Computed values

Compound	Space group	Theory	Remark	Result
fresnoite-type Na2O8P2V	-	r²SCAN+U	-	magnetic moment 0.00 μB/formula unit
tetragonal Co3Fe4Ni	I4/mmm	r2SCAN	another spin order may be lower	magnetic moment 18.51 μB per formula unit
TiVCu3Pb3	P4mm	PBEsol	another spin order may be lower	total spin moment 2.42 μB/formula unit
Cu4TiTe4	P-43m	r²SCAN+rVV10	-	total magnetic moment 0.00 μB/formula unit